First-principles data

Within HSE03, CaLa in #166 is found to have an electronic DOS in a window of about ±0.2 eV centered on the Fermi energy of 1.574 states/eV per atom and an average v<sub>F</sub> of 2.706 10⁵ m/s. Within r²SCAN, CuFeIr<sub>6</sub> in #123 is found to have an electronic DOS in a window of about ±0.2 eV centered on the Fermi energy of 1.011 states/eV per atom, a degree of spin polarisation around E<sub>F</sub> of 0.94 % and a maximum atom-resolved spin moment of 3.224 μB. fluorite-type Al<sub>2</sub>Pt in #225 (-3.6% strain along [001], no Poisson relaxation) was studied in HSE12s, where its electronic DOS in a window of about ±0.2 eV centered on the Fermi energy equals 0.331 states/eV per atom, its average v<sub>F</sub> equals 11.64 10⁵ m/s, its strain energy equals 15.94 meV atom⁻¹ and its σ (uniaxial, tension positive) equals -8.375 GPa. Within HSEsol, SrCaPd2Sn4Si2 in C2 is found to have an electronic DOS in a window of about ±0.2 eV centered on the Fermi energy of 0.283 states/eV per atom. Hf2PdIn in P4/mmm was studied in r²SCAN, where its electronic DOS in a window of about ±0.2 eV centered on the Fermi energy equals 0.716 states/eV per atom, its average v<sub>F</sub> equals 4.091 10⁵ m/s, its direction-averaged Drude plasma frequency equals 4.560 eV, its basal-plane Drude plasma energy ħω_p equals 4.439 eV, its Drude ħω_p (c-axis component) equals 4.793 eV and its orientationally averaged ρλ figure of merit equals 12.30 10⁻¹⁶ Ω m². Co<sub>2</sub>RuSi<sub>3</sub>Ti<sub>3</sub> in #38 was studied in BLYP (remark: doubtful: the average over energy may be far from the value at the Fermi level itself, and can even change the other way), where its electronic DOS in a window of about ±0.2 eV centered on the Fermi energy equals 0.668 states/eV per atom. Within r²SCAN, SrAu2Ga2 in P4/nmm (at 1 GPa) is found to have an electronic DOS in a window of about ±0.2 eV centered on the Fermi energy of 0.418 states/eV per atom. CoNiPtTa in #216 was studied in PBEsol, where its electronic DOS in a window of about ±0.2 eV centered on the Fermi energy equals 0.632 states/eV per atom and its average v<sub>F</sub> equals 3.073 10⁵ m/s. Lu2In in P63/mmc (on the lattice of Y2In) was studied in PBEsol, where its electronic DOS in a window of about ±0.2 eV centered on the Fermi energy equals 1.137 states/eV per atom. Within rSCAN, In<sub>3</sub>Pd<sub>2</sub> in #164 (+1.2% isotropic strain within the (0001) plane) is found to have an electronic DOS in a window of about ±0.2 eV centered on the Fermi energy of 0.285 states/eV per atom. Within r²SCAN, Ba<sub>2</sub>InPt<sub>2</sub> in #15 is found to have an electronic DOS in a window of about ±0.2 eV centered on the Fermi energy of 0.372 states/eV per atom. Fe<sub>8</sub>Pd in #139 was studied in HISS (remark: doubtful: the cell isn't fully relaxed), where its electronic DOS in a window of about ±0.2 eV centered on the Fermi energy equals 0.448 states/eV per atom, its degree of spin polarisation around E<sub>F</sub> equals -48.95 % and its maximum atom-resolved spin moment equals 3.284 μB. Within r²SCAN+D3(BJ)-ATM+SOC, Al<sub>2</sub>Ru in #47 is found to have an electronic DOS in a window of about ±0.2 eV centered on the Fermi energy of 0.176 states/eV per atom. Cu<sub>2</sub>O<sub>5</sub>Ru in #107 (-1.6% isotropic strain within the (001) plane) was studied in rev-vdW-DF2, where its electronic DOS in a window of about ±0.2 eV centered on the Fermi energy equals 0.224 states/eV per atom, its strain energy equals 5.850 meV atom⁻¹ and its average of the two in-plane principal stresses (tension taken as positive) equals -3.512 GPa. CoIrW<sub>2</sub> in #47 was studied in r²SCAN+rVV10, where its electronic DOS in a window of about ±0.2 eV centered on the Fermi energy equals 0.505 states/eV per atom and its average v<sub>F</sub> equals 5.224 10⁵ m/s. Within HSE06, Ag<sub>6</sub>BMg<sub>2</sub> in #225 (lattice fixed to that of Mg<sub>2</sub>Pt<sub>6</sub>B) is found to have an electronic DOS in a window of about ±0.2 eV centered on the Fermi energy of 0.210 states/eV per atom. Within r²SCAN, Ba<sub>2</sub>LaO<sub>6</sub>Zr in #12 (at 12 GPa) is found to have an electronic DOS in a window of about ±0.2 eV centered on the Fermi energy of 0.761 states/eV per atom. Within r²SCAN, Ag2AuAl in P4/mmm is found to have an electronic DOS in a window of about ±0.2 eV centered on the Fermi energy of 0.301 states/eV per atom, an average v<sub>F</sub> of 9.367 10⁵ m/s, a shear modulus (VRH average) of 30.65 GPa, a Hill-averaged Young's modulus of 84.60 GPa, a C11 of 178.0 GPa and a C12 of 78.37 GPa. Within mBEEF, Co<sub>5</sub>Fe in #189 is found to have an electronic DOS in a window of about ±0.2 eV centered on the Fermi energy of 1.049 states/eV per atom, a degree of spin polarisation around E<sub>F</sub> of -75.84 % and a maximum atom-resolved spin moment of 2.754 μB. Within PBEsol+D3(BJ)+SOC, WGe2 in I4/mmm is found to have an electronic DOS in a window of about ±0.2 eV centered on the Fermi energy of 0.283 states/eV per atom and an average v<sub>F</sub> of 4.410 10⁵ m/s. InAl2P3 in Immm was studied in r²SCAN, where its electronic DOS in a window of about ±0.2 eV centered on the Fermi energy equals 0.391 states/eV per atom. F<sub>2</sub>Fe<sub>2</sub>OSe<sub>2</sub>Sr<sub>2</sub> in #139 (at 12 GPa) was studied in r²SCAN (remark: doubtful: two programs disagree under PBEsol), where its electronic DOS in a window of about ±0.2 eV centered on the Fermi energy equals 0.238 states/eV per atom and its degree of spin polarisation around E<sub>F</sub> equals -86.30 %. Within WC, InS in #139 is found to have an electronic DOS in a window of about ±0.2 eV centered on the Fermi energy of 0.062 states/eV per atom. Within r²SCAN, B<sub>4</sub>HfTa in #47 (lattice fixed to that of HfZrB<sub>4</sub>) is found to have an electronic DOS in a window of about ±0.2 eV centered on the Fermi energy of 0.249 states/eV per atom, a direction-averaged Drude plasma frequency of 6.488 eV and an orientationally averaged ρλ figure of merit of 9.929 10⁻¹⁶ Ω m². Within optB88-vdW, alpha-Sn in Fd-3m is found to have an electronic DOS in a window of about ±0.2 eV centered on the Fermi energy of 0.094 states/eV per atom. Within LDA, Rh<sub>4</sub>V in #87 is found to have an electronic DOS in a window of about ±0.2 eV centered on the Fermi energy of 1.130 states/eV per atom. Within rMS-RPBEl, ordered Co<sub>3</sub>Al<sub>0.5</sub>Ga<sub>0.5</sub> in #123 (+1.5% isotropic strain within the (110) plane) is found to have an electronic DOS in a window of about ±0.2 eV centered on the Fermi energy of 0.695 states/eV per atom, a degree of spin polarisation around E<sub>F</sub> of -51.04 % and a maximum atom-resolved spin moment of 1.665 μB. BaO<sub>6</sub>Rh<sub>2</sub>Sr in #156 was studied in PBEsol, where its electronic DOS in a window of about ±0.2 eV centered on the Fermi energy equals 0.572 states/eV per atom. Within PBEsol, CoTi in #221 is found to have an electronic DOS in a window of about ±0.2 eV centered on the Fermi energy of 1.146 states/eV per atom, an average v<sub>F</sub> of 3.220 10⁵ m/s, a degree of spin polarisation around E<sub>F</sub> of 10.30 % and a maximum atom-resolved spin moment of 0.748 μB. CuNi<sub>2</sub>Pt<sub>2</sub>Ru<sub>3</sub> in #69 (+1% isotropic strain within the (001) plane) was studied in r²SCAN, where its electronic DOS in a window of about ±0.2 eV centered on the Fermi energy equals 1.510 states/eV per atom, its strain energy equals 2.575 meV atom⁻¹ and its average of the two in-plane principal stresses (tension taken as positive) equals 2.939 GPa. CaRuPtSi2 in I-4m2 was studied in optB86b-vdW, where its electronic DOS in a window of about ±0.2 eV centered on the Fermi energy equals 0.318 states/eV per atom. Within LDA (VWN), ScAgCuCd in F-43m (on the lattice of ScAgCuIn) is found to have an electronic DOS in a window of about ±0.2 eV centered on the Fermi energy of 0.652 states/eV per atom and an average v<sub>F</sub> of 4.964 10⁵ m/s.